Calculated properties

r²SCAN predicts that Ba4O12Ti3Zr (space group I4mm) has a spontaneous polarization of 24.5 μC/cm², a switching energy barrier ΔE (upper limit) of 5.9 meV per atom, a polar double-well depth (upper bound) of 5.9 meV per atom, an upper bound on the ideal switching field of 4.4 MV/cm and an energy of the nonpolar reference structure relative to the polar phase of 5.9 meV per atom.